Computed values

Pd2CuZn (P4/mmm) by DFT (r2SCAN) => EFG tensor eigenvalue V_zz for Pd 2.44 ×10²¹ V/m², electric field gradient asymmetry η at the palladium nucleus 0.90, magnitude of C_Q(Pd) 39.0 MHz, highest-frequency Pd NQR line 10.5 MHz, EFG tensor eigenvalue V_zz for Cu -0.50 ×10²¹ V/m², electric field gradient asymmetry η at the copper nucleus 0.00
CaY2AgAu2Al3 (Amm2) by DFT (r2SCAN) => EFG tensor eigenvalue V_zz for Ca 1.21 ×10²¹ V/m², electric field gradient asymmetry η at the calcium nucleus 0.92, magnitude of C_Q(Ca) 1.19 MHz, highest-frequency Ca NQR line 0.232 MHz, EFG tensor eigenvalue V_zz for Y 2.59 ×10²¹ V/m², electric field gradient asymmetry η at the yttrium nucleus 0.16
Li4CdGe2S7 (Cc) by DFT (r2SCAN) => EFG tensor eigenvalue V_zz for Cd 3.09 ×10²¹ V/m², electric field gradient asymmetry η at the cadmium nucleus 0.36
PtIn6Ga2O8 (Fm-3m) by DFT (r2SCAN) => EFG tensor eigenvalue V_zz for O 5.67 ×10²¹ V/m², electric field gradient asymmetry η at the oxygen nucleus 0.00, magnitude of C_Q(O) 3.51 MHz, highest-frequency O NQR line 1.05 MHz
Ta3RhAl2C (Fd-3m) by DFT (r2SCAN) => EFG tensor eigenvalue V_zz for Al 0.52 ×10²¹ V/m², electric field gradient asymmetry η at the aluminum nucleus 0.00, magnitude of C_Q(Al) 1.86 MHz, highest-frequency Al NQR line 0.558 MHz, EFG tensor eigenvalue V_zz for C -0.38 ×10²¹ V/m², electric field gradient asymmetry η at the carbon nucleus 0.00
La4CoN (C2/m) by r2SCAN+rVV10 => EFG tensor eigenvalue V_zz for Co 8.25 ×10²¹ V/m², electric field gradient asymmetry η at the cobalt nucleus 0.28, magnitude of C_Q(Co) 83.7 MHz, highest-frequency Co NQR line 17.8 MHz, EFG tensor eigenvalue V_zz for N -2.89 ×10²¹ V/m², electric field gradient asymmetry η at the nitrogen nucleus 0.10
Sc3RhPd2 (P4/mmm) by DFT (r2SCAN) => EFG tensor eigenvalue V_zz for Rh 0.49 ×10²¹ V/m², electric field gradient asymmetry η at the rhodium nucleus 0.00, EFG tensor eigenvalue V_zz for Pd 0.03 ×10²¹ V/m²
Cs4Hg2ZnBi2 (C2/m) by r2SCAN+rVV10 => EFG tensor eigenvalue V_zz for Cs 5.16 ×10²¹ V/m², electric field gradient asymmetry η at the cesium nucleus 0.53, magnitude of C_Q(Cs) 0.428 MHz, highest-frequency Cs NQR line 0.089 MHz, EFG tensor eigenvalue V_zz for Zn -14.7 ×10²¹ V/m², electric field gradient asymmetry η at the zinc nucleus 0.06
C5H3BrN2S (P2_1/c) by r2SCAN+rVV10 => EFG tensor eigenvalue V_zz for S 19.0 ×10²¹ V/m², electric field gradient asymmetry η at the sulfur nucleus 0.90, magnitude of C_Q(S) 31.8 MHz, highest-frequency S NQR line 17.9 MHz, EFG tensor eigenvalue V_zz for Br 79.2 ×10²¹ V/m², electric field gradient asymmetry η at the bromine nucleus 0.02
NbRh2Pd2 (Cmcm) by DFT (r2SCAN) => EFG tensor eigenvalue V_zz for Nb -1.52 ×10²¹ V/m², electric field gradient asymmetry η at the niobium nucleus 0.49, magnitude of C_Q(Nb) 11.8 MHz, highest-frequency Nb NQR line 1.93 MHz
Ti4TaIr (C2/m) by DFT (r2SCAN) => EFG tensor eigenvalue V_zz for Ta 9.18 ×10²¹ V/m², magnitude of C_Q(Ta) 703 MHz, highest-frequency Ta NQR line 150 MHz
HgPdP2O7 (C2/c) by DFT (r2SCAN) => EFG tensor eigenvalue V_zz for P 5.45 ×10²¹ V/m², electric field gradient asymmetry η at the phosphorus nucleus 0.09
KIrAsO6 (P312) by DFT (r2SCAN) => EFG tensor eigenvalue V_zz for K -2.80 ×10²¹ V/m², electric field gradient asymmetry η at the potassium nucleus 0.00, magnitude of C_Q(K) 4.09 MHz, highest-frequency K NQR line 2.04 MHz, EFG tensor eigenvalue V_zz for As 2.40 ×10²¹ V/m², electric field gradient asymmetry η at the arsenic nucleus 0.08
LaCu4Ge2 (Cmmm) by DFT (r2SCAN) => EFG tensor eigenvalue V_zz for La -1.60 ×10²¹ V/m², electric field gradient asymmetry η at the lanthanum nucleus 0.87, magnitude of C_Q(La) 7.96 MHz, highest-frequency La NQR line 1.57 MHz, EFG tensor eigenvalue V_zz for Ge 10.3 ×10²¹ V/m², electric field gradient asymmetry η at the germanium nucleus 0.03
InTaVO6 (C2/c) by r2SCAN+U => EFG tensor eigenvalue V_zz for In 4.85 ×10²¹ V/m², electric field gradient asymmetry η at the indium nucleus 0.21, magnitude of C_Q(In) 90.5 MHz, highest-frequency In NQR line 15.0 MHz, EFG tensor eigenvalue V_zz for Ta 15.7 ×10²¹ V/m², electric field gradient asymmetry η at the tantalum nucleus 0.80
Hf5Rh6Pd (Immm) by DFT (r2SCAN) => EFG tensor eigenvalue V_zz for Pd -4.12 ×10²¹ V/m², electric field gradient asymmetry η at the palladium nucleus 0.94, magnitude of C_Q(Pd) 65.7 MHz, highest-frequency Pd NQR line 17.6 MHz